{"compound": "orthorhombic MgNi₆In₅", "space_group": "#71", "method": "r2SCAN", "interband ε2 at 0.5 eV": 22, "interband ε2 at 0.75 eV": 5.6, "interband ε2 at 1 eV": 5.5, "interband ε2 at 1.25 eV": 7.1, "interband ε2 at 1.5 eV": 8.3, "interband ε2 at 2 eV": 8.9}
{"compound": "tetragonal Y₂Pd₄CuP₃", "space_group": "#115", "method": "r2SCAN", "interband ε2 at 3 eV": 11, "interband ε2 at 5 eV": 6.3}
{"compound": "tetragonal Hf₂NiAl₈", "space_group": "#123", "method": "r2SCAN", "interband ε2 at 0.5 eV": 88, "interband ε2 at 0.75 eV": 51, "interband ε2 at 1 eV": 34, "interband ε2 at 1.25 eV": 31, "interband ε2 at 1.5 eV": 25, "interband ε2 at 2 eV": 18}
{"compound": "hexagonal CaCdSn", "space_group": "#189", "method": "r2SCAN", "interband ε2 at 0.5 eV": 4.6, "interband ε2 at 0.75 eV": 5.4, "interband ε2 at 1 eV": 8.2, "interband ε2 at 1.25 eV": 16, "interband ε2 at 1.5 eV": 37, "interband ε2 at 2 eV": 35}